When MgAu6Ge in P4/mmm is calculated with DFT (r2SCAN), the average interband dielectric loss factor ε″ over the 800–2500 nm band is 61.